brannerite-type CdV2O6 in C2/m, at 300 K by r2SCAN => median group velocity vg of the heat carriers in the direction of maximum thermal conductivity 2.5 km/s, median heat-carrier lifetime in the most thermally conductive direction 1.6 ps
BaAu2SnS4 in C2221, at 600 kelvin by r2SCAN+rVV10 => median speed of heat-carrying phonons along the lowest-κ direction 0.99 km/s, median τph (heat carriers, lowest-κ direction) 12 ps
RbSbO2 in C2/c, at 300 kelvin by r2SCAN => median group velocity vg of the heat carriers in the direction of maximum thermal conductivity 2.0 km/s, median heat-carrier lifetime in the most thermally conductive direction 4.7 ps
silicon monotelluride in Cmc21, at 600 kelvin by r2SCAN+rVV10 => median group velocity vg of the heat carriers in the direction of maximum thermal conductivity 1.9 km/s, median heat-carrier lifetime in the most thermally conductive direction 4.7 ps
AcSI in R-3m, at 300 K by r2SCAN+rVV10 => median group velocity vg of the heat carriers in the direction of maximum thermal conductivity 1.2 km/s, median heat-carrier lifetime in the most thermally conductive direction 21 ps
Na2BeB2O5 in C2/c, at 600 kelvin by r2SCAN => median speed of heat-carrying phonons along the lowest-κ direction 1.7 km/s, median τph (heat carriers, lowest-κ direction) 0.97 ps
copper(II) tungstate in P-1, at 300 kelvin by r2SCAN => median group velocity vg of the heat carriers in the direction of maximum thermal conductivity 2.4 km/s, median heat-carrier lifetime in the most thermally conductive direction 14 ps
La2Cl5 in P21/m, at 600 kelvin by r2SCAN+rVV10 => median speed of heat-carrying phonons along the lowest-κ direction 1.2 km/s, median τph (heat carriers, lowest-κ direction) 7.8 ps
W2N in P63/mmc, at 600 K by r2SCAN => median group velocity vg of the heat carriers in the direction of maximum thermal conductivity 1.7 km/s, median heat-carrier lifetime in the most thermally conductive direction 23 ps
hafnium diselenide in R-3m, at 600 kelvin by r2SCAN+rVV10 => median group velocity vg of the heat carriers in the direction of maximum thermal conductivity 2.3 km/s, median heat-carrier lifetime in the most thermally conductive direction 11 ps
CaBi2O6 in P-31m, at 600 K by r2SCAN => median group velocity vg of the heat carriers in the direction of maximum thermal conductivity 2.1 km/s, median heat-carrier lifetime in the most thermally conductive direction 5.9 ps
SrMn(PO4)2 in P-3, at 300 K by r2SCAN+U => median speed of heat-carrying phonons along the lowest-κ direction 2.0 km/s, median τph (heat carriers, lowest-κ direction) 1.9 ps
Y2CuZnAs2O2 in P-4m2, at 300 K by r2SCAN => median group velocity vg of the heat carriers in the direction of maximum thermal conductivity 2.0 km/s, median heat-carrier lifetime in the most thermally conductive direction 3.4 ps
BTe in R-3m, at 300 K by r2SCAN+rVV10 => median speed of heat-carrying phonons along the lowest-κ direction 1.4 km/s, median τph (heat carriers, lowest-κ direction) 190 ps
CaAl2Se4 in Cccm, at 300 kelvin by r2SCAN+rVV10 => median group velocity vg of the heat carriers in the direction of maximum thermal conductivity 1.8 km/s, median heat-carrier lifetime in the most thermally conductive direction 6.2 ps
scandium(III) telluride in P21/m, at 300 kelvin by r2SCAN+rVV10 => median speed of heat-carrying phonons along the lowest-κ direction 1.2 km/s, median τph (heat carriers, lowest-κ direction) 35 ps
4H-tin(IV) sulfide in P63mc, at 600 kelvin by r2SCAN+rVV10 => median group velocity vg of the heat carriers in the direction of maximum thermal conductivity 2.5 km/s, median heat-carrier lifetime in the most thermally conductive direction 6.8 ps
V5Te4 in C2/m, at 300 kelvin by r2SCAN => median group velocity vg of the heat carriers in the direction of maximum thermal conductivity 2.0 km/s, median heat-carrier lifetime in the most thermally conductive direction 20 ps
CuNiP2O7 in C2, at 300 K by r2SCAN+U => median speed of heat-carrying phonons 2.3 km/s
BaTm2O4 in Pnma, at 300 K by r2SCAN => median group velocity vg of the heat carriers in the direction of maximum thermal conductivity 2.0 km/s, median heat-carrier lifetime in the most thermally conductive direction 8.0 ps
α-tin(II) selenide, at 300 kelvin by r2SCAN+rVV10 => median speed of heat-carrying phonons along the lowest-κ direction 1.0 km/s, median τph (heat carriers, lowest-κ direction) 12 ps
Ge2SiAs3 in C2/m, at 300 kelvin by r2SCAN+rVV10 => median speed of heat-carrying phonons along the lowest-κ direction 0.81 km/s, median τph (heat carriers, lowest-κ direction) 71 ps
Ca2TaWN5 in Cmc21, at 600 kelvin by r2SCAN => median speed of heat-carrying phonons along the lowest-κ direction 1.6 km/s, median τph (heat carriers, lowest-κ direction) 2.0 ps
Ba2ZnBiP in P21/m, at 300 K by r2SCAN+rVV10 => median speed of heat-carrying phonons along the lowest-κ direction 1.0 km/s, median τph (heat carriers, lowest-κ direction) 17 ps
Na3B3O5(OH)2 in Pnma, at 300 kelvin by r2SCAN => median speed of heat-carrying phonons 3.1 km/s
Nd3UO6Cl3 in P63/m, at 300 kelvin by r2SCAN => median speed of heat-carrying phonons along the lowest-κ direction 1.5 km/s, median τph (heat carriers, lowest-κ direction) 6.7 ps
Ca3CoScO6 in R-3c, at 300 kelvin by r2SCAN+U => median group velocity vg of the heat carriers in the direction of maximum thermal conductivity 3.4 km/s, median heat-carrier lifetime in the most thermally conductive direction 4.1 ps
AgNiPd2O6 in C2/m, at 600 K by r2SCAN+U => median group velocity vg of the heat carriers in the direction of maximum thermal conductivity 2.8 km/s, median heat-carrier lifetime in the most thermally conductive direction 1.3 ps
CaB4S7 in Pmn21, at 300 kelvin by r2SCAN => median speed of heat-carrying phonons along the lowest-κ direction 1.7 km/s, median τph (heat carriers, lowest-κ direction) 3.0 ps
InCrF4 in C2/c, at 300 kelvin by r2SCAN+U => median speed of heat-carrying phonons along the lowest-κ direction 1.7 km/s, median τph (heat carriers, lowest-κ direction) 2.4 ps
Gd2Cl3 in C2/m, at 300 K by r2SCAN+rVV10 => median speed of heat-carrying phonons along the lowest-κ direction 1.1 km/s, median τph (heat carriers, lowest-κ direction) 23 ps
molybdenum tribromide in P63/mcm, at 300 kelvin by r2SCAN+U+rVV10 => median speed of heat-carrying phonons along the lowest-κ direction 0.87 km/s, median τph (heat carriers, lowest-κ direction) 7.6 ps